Simulation summary

BaHfRuAs2 in I-4m2 | DFT-r2SCAN | cell volume 232.2 Å³ | number of formula units Z 2
Ga2Se3S2 in Cm | MACE-MPA-0+D3(BJ) (machine-learned potential) | cell volume 329.4 Å³ | number of atoms in the cell 14
Al3GaN4 in Pm-3m | DFT-PBEsol | cell volume 68.81 Å³ | number of formula units Z 1 | volume per atom 8.601 Å³
Fr2CmO3 in Cmc21 | DFT-r2SCAN | cell volume (24 atoms) 598.3 Å³
NbMn2Al in Fm-3m | SevenNet-l3i5 (machine-learned potential) | cell volume 217.3 Å³ | number of atoms in the cell 16 | volume per atom 13.58 Å³
Sr2BiTaO6 in I4/m | MACE-MPA-0+D3(BJ) (machine-learned potential) | cell volume (Z = 2) 299.7 Å³
LaYTi2O6 in P4/mmm | SevenNet-0 (machine-learned potential) | cell volume (10 atoms) 120.8 Å³ | volume per atom 12.08 Å³
BaAg2O2 in I41/amd | DFT-PBEsol | cell volume 360.2 Å³ | number of formula units Z 4
MnPdNiGa in I-4m2 | PET-OMat-S (machine-learned potential) | cell volume (8 atoms) 107.6 Å³
NdGeSi in Cmcm | HISS | cell volume 269.7 Å³ | number of atoms in the cell 12 | volume per atom 22.48 Å³
Ti6V3WSi6 in P312 | optB88-vdW | cell volume (Z = 1) 234.8 Å³ | volume per atom 14.67 Å³
HfVNbN3 in I4mm | DFT-r2SCAN (remark: not the ground state; doubtful) | cell volume 126.5 Å³ | number of formula units Z 2